Computed values

Calculations on TaOsSb (tantalum osmium antimonide) in F-43m (element: Sb) with PBEsol, harmonic, at constant volume yield a harmonic heat capacity at 298 K by PBEsol of 71.1 J/(mol K).

Calculations on Na2NbVO6 in R3 with r²SCAN, harmonic, at constant volume yield a harmonic heat capacity at 298 K by r2SCAN of 189 J/(mol K).

Calculations on diamond (C) (under an applied pressure of 12 GPa) with GGA-PBEsol yield a mean linear thermal expansion coefficient at 300 K of 0.872 10⁻⁶/K, a mean Grüneisen parameter at 300 K of 0.708, a heat capacity at constant pressure at 300 K of 6.036 J/(mol K) and an entropy at 298.15 K of 2.289 J/(mol K). In experiments on C (diamond, Fd-3m) at ambient pressure, the linear thermal expansion coefficient is 1 10⁻⁶/K (below 500 C), the Grüneisen parameter is 1.1 (298 K, from expansion), the heat capacity is 6.113 J/(mol K) (298 K) and the standard entropy is 2.377 J/(mol K) (298 K).

Calculations on PtPb in P63/mmc with GGA-PBEsol yield an entropy at 298.15 K of 96.38 J/(mol K).

With PET-OMAD-S (machine-learned potential), we obtain for TiPtSi in Pnma a lowest optical phonon at the zone centre (negative if imaginary) of 78.77 cm⁻¹, a mean linear thermal expansion coefficient at 300 K of 8.734 10⁻⁶/K, a mean Grüneisen parameter at 300 K of 1.933, a heat capacity at constant pressure at 300 K of 67.56 J/(mol K) and an entropy at 298.15 K of 82.35 J/(mol K).

With GGA-PBEsol, we obtain for Fe2ZrSi2 (iron zirconium silicide) in I4/mmm a lowest optical phonon at the zone centre (negative if imaginary) of 161.7 cm⁻¹, a mean linear thermal expansion coefficient at 300 K of 6.896 10⁻⁶/K, a mean Grüneisen parameter at 300 K of 1.538, a heat capacity at constant pressure at 300 K of 108.85 J/(mol K) and an entropy at 298.15 K of 117.35 J/(mol K).

With GGA-PBEsol, we obtain for TaNb2B6 in R-3m a mean linear thermal expansion coefficient at 300 K of 5.733 10⁻⁶/K, a mean Grüneisen parameter at 300 K of 1.762, a heat capacity at constant pressure at 300 K of 149.13 J/(mol K) and an entropy at 298.15 K of 125.55 J/(mol K).

Calculations on TlBiTe2 (thallium bismuth telluride) in R-3m (element: Tl) with r²SCAN+rVV10, harmonic yield a ratio of the lowest phonon gap's upper edge to its lower (1 if there is no gap) by r2SCAN of 1, a zero-point energy by r2SCAN of 13.1 meV per atom, a vibrational entropy at 298 K by r2SCAN of 217.6 J/(mol K), a mean frequency of Tl's vibrations by r2SCAN of 43 cm⁻¹, a mean force constant of Tl by r2SCAN of 25 N/m and a root-mean-square displacement of Tl along one axis at 0 K by r2SCAN of 0.0454 Å.